Calculated properties

r2SCAN+U gives CeAc(BO3)2 [C2/c, No. 15] a mean Bader charge (Ce) of 2.24 e, a mean Bader charge (Ac) of 2.39 e, a mean Bader charge (B) of 2.40 e and a mean Bader charge (O) of -1.57 e.

r2SCAN + spin-orbit coupling gives electrons in Ba5ZrN4F2 [Amm2, No. 38] a Seebeck coefficient at 900 K (doping 1e+18 per cm³) of -590 μV/K, a Seebeck coefficient at 900 K (doping 1e+19 per cm³) of -395 μV/K, a Seebeck coefficient at 900 K (doping 1e+20 per cm³) of -207 μV/K and a Seebeck coefficient at 900 K (doping 1e+21 per cm³) of -65 μV/K.

r2SCAN+U predicts that Tl2CrPu3O12 [C2/m, No. 12] has a theoretical least direct gap of 1.18 eV and a theoretical band gap with spin-orbit coupling of 0.95 eV.

EAM (force field) gives MoCuAl [Imma] (remark: without LO-TO splitting) a highest zone-center phonon of 444 cm-1.

hybrid DFT (HSE06) gives C8H14Cl2N2O2Pd [P-1, No. 2] a theoretical least direct gap of 4.10 eV and a theoretical band gap with spin-orbit coupling of 4.06 eV.

hybrid DFT (HSE06) gives a (010) slab of La2ZnIrO6 [P21/c, No. 14] (terminated by 2 O over La, from the bulk band edges) a surface ionization energy of 5.54 eV.

r2SCAN+rVV10 predicts that C8H10Cl2O2Ru [P-1, No. 2] has a shear modulus of 9.7 GPa, a Young's modulus of 24.3 GPa, a Poisson ratio of 0.25, a density of 2.25 g/cm³, a hydrostatic bulk modulus of 15.5 GPa and a universal anisotropy index of 1.7.

r2SCAN+rVV10 gives K8AlSb4 [Fd-3m] a magnetisation of 0.022 T and a spin polarisation at Fermi level of -93 %.

hybrid DFT (HSE06) predicts that Fe2CrO5 [C2/c, No. 15] has a sizes of the largest moments within atomic spheres (Fe) of 3.92 μB, a sizes of the largest moments within atomic spheres (Cr) of 1.70 μB and a sizes of the largest moments within atomic spheres (O) of 0.10 μB.

DFT (r2SCAN) gives SrLa4N5 [Immm, No. 71] an electrons per atom (filled shells, La 5d) of 1.6, a band centre from the Fermi level (filled shells, La 5d) of -1.61 eV, an electrons per atom (filled shells, La 4f) of 0.2, a band centre from the Fermi level (filled shells, La 4f) of -0.91 eV, an electrons per atom (filled shells, N 2p) of 4.0 and a band centre from the Fermi level (filled shells, N 2p) of -1.06 eV.

DFT (r2SCAN) predicts that a Te_As-Se_As pair in zinc-blende gallium arsenide has a lowest energy found relative to the nearest pair (charge +2, 5.67 Å apart) of -0.08 eV.

DFT (r2SCAN) gives ScMnCoSi2 [I-4m2] a shear modulus of 77.9 GPa, a Young's modulus of 197 GPa, a Poisson ratio of 0.27, a density of 5.01 g/cm³, a hydrostatic bulk modulus of 141 GPa and a universal anisotropy index of 0.09.